Computed values

With r²SCAN, we obtain for Al4CO4 (space group Cmc21) an average static dielectric constant of 5.9, an average polar optical phonon (POP) energy of 96 meV and a ⟨ħω_ph⟩ of 62 meV.
With r²SCAN, we obtain for tetragonal GeS<sub>2</sub> (space group I-42d, tetragonal) an average static dielectric constant of 8.1, an average polar optical phonon (POP) energy of 35 meV and a ⟨ħω_ph⟩ of 29 meV.
With r²SCAN, we obtain for BiO2 (space group C2/c) an average static dielectric constant of 26.1, an average polar optical phonon (POP) energy of 50 meV and a ⟨ħω_ph⟩ of 37 meV.
With r²SCAN, we obtain for chalcopyrite ZnSnP2 (space group I-42d) an average static dielectric constant of 12.8, an average polar optical phonon (POP) energy of 42 meV and a ⟨ħω_ph⟩ of 27 meV. Experimentally, it has a static permittivity of 10 (chalcopyrite, 300 K).